First-principles data

compound  symmetry  case  method  remark  result
(10-1) SrSeO3 surface  P2_1/m  Se termination above 2 O, from the bulk band edges  HSE06  -  surface EA 1.62 eV
Cu2ZnGeTe2S2  C2  -  r2SCAN shifted to the HSE06 gap  -  calculated absorption onset relative to the band gap 0.04 eV; direct absorption edge (α = 10 μm⁻¹) 1.76 eV; absorption coefficient at 589 nm from direct transitions 19 per μm; ideal solar cell efficiency for a 0.5 μm thick absorber with direct absorption only 30.3 %
Rb2MgTe2  Ibam  -  derived from AMSET without the carriers' screening of phonons (r2SCAN's bands fitted to HSE06's, with spin-orbit coupling), and from the phonons' Boltzmann equation (r2SCAN+rVV10)  -  ZT at optimal n-type doping (T = 300 K, calculated κL) 0.0451
MoPt3Zn2  P4/mmm  -  r2SCAN  -  unscreened plasma energy of the conduction electrons 6.04 eV; lowest bare plasma energy over all polarisations 5.81 eV; lowest plasmon energy ħω_pl 19.62 eV; Q_LSP (−ε′/ε″) at 633 nm 0.10; solar absorptance of an opaque sample 35 %; visible light transmittance of a 10 nm film 17 %
(112) Ca11Fe2N10 surface  Cm  -  r2SCAN  may be polar  specific surface energy 0.86 J/m^2
C13H16N2O3Pd  P-1  -  r2SCAN+rVV10 shifted to the HSE06 gap  -  direct absorption edge (α = 1 μm⁻¹) 4.28 eV; calculated absorption onset relative to the band gap 0.15 eV; direct absorption edge (α = 10 μm⁻¹) 4.69 eV; absorption coefficient at 589 nm from direct transitions 0.00 per μm; ideal solar cell efficiency for a 0.5 μm thick absorber with direct absorption only 0.0 %
Y5SiS4  I4/m  -  r2SCAN  -  bulk resistivity at room temperature 20.0 micro-ohm cm
Pd3S2  C2/c  -  r2SCAN  -  electronic DOS at the Fermi energy 0.45 per eV per atom
Ibam Ba2ZnAs2(010) on Fddd Sc2Te3(001)  -  -  r2SCAN+rVV10 with HSE06 band edges  -  Ev(Ba2ZnAs2) - Ev(Sc2Te3) -0.240 eV; Ec(Ba2ZnAs2) - Ec(Sc2Te3) 0.548 eV
Ba2Ir12Si7  P-6  -  r2SCAN  -  average QTAIM atomic volume of Ba 20.0 Å^3; average QTAIM atomic volume of Ir 18.8 Å^3; average QTAIM atomic volume of Si 9.1 Å^3
amorphous Fe69Zr19Sc12  -  -  r2SCAN  a learned potential made the glass  gravimetric density 6.670 g/cm3; average atomic coordination 12.365; average bond length d_avg 2.783 Å; formation energy per atom (E_form) 0.056 eV/atom
TlErSe2  R-3m  -  r2SCAN+rVV10 shifted to the HSE06 gap  4f levels left out  calculated absorption onset relative to the band gap 1.25 eV; direct absorption edge (α = 10 μm⁻¹) 3.34 eV; absorption coefficient at 589 nm from direct transitions 0.00 per μm; ideal solar cell efficiency for a 0.5 μm thick absorber with direct absorption only 3.6 %
Ir(110) (Fm-3m) on LaAlO3(10-14) (R-3c)  -  -  r2SCAN+rVV10  -  shortest distance across the interface 1.98 Å; interface dipole Δ 0.593 eV
PrCm5N6  C2/m  -  r2SCAN  -  formation energy per atom -1.55 eV/atom
CaF2(110) (Fm-3m) on Y2MoO6(010) (C2/c), fit 2  -  -  r2SCAN+rVV10  -  work of separation 1.04 J/m^2; shortest distance across the interface 2.21 Å; interface dipole Δ -2.12 eV
TaMn2Fe5  I4/mmm  -  r2SCAN  -  electronic density of states N(EF) with SO coupling 0.64 per eV per atom; cohesive energy with SOC 4.56 eV/atom